Simulation summary

| Compound | Space group | Case | Method | Remark | Result |
|---|---|---|---|---|---|
| PdZn | #12 | - | DFT-r2SCAN | - | n(Pd 4d) per atom summed over filled states 9.6; normalized first moment of the occupied Pd 4d projected density of states about EF -3.07 eV; n(Zn 3d) per atom summed over filled states 10; normalized first moment of the occupied Zn 3d projected density of states about EF -7.39 eV |
| Ag2In2Te3S | #5 | - | r²SCAN+rVV10 and r²SCAN | - | maximum thickness-shear electromechanical coupling coefficient k² 1.5 %; maximum e31,f of a clamped film 0.24 C m⁻²; highest figure of merit for piezoelectric energy harvesting 0.6 GPa |
| CoCu3In6 | #156 | (11-20) surface plane, 4.5 Å film | DFT-PBEsol | - | surface energy per unit area 0.85 J/m² |
| Ba2Hf3O8 | #12 | O self-interstitial (O(i)) | r²SCAN with HSE06 band edges | further charges may be stable | no. of unpaired electrons for defect charge 0 0.00; no. of unpaired electrons for defect charge -1 1; no. of unpaired electrons for defect charge -2 0.00 |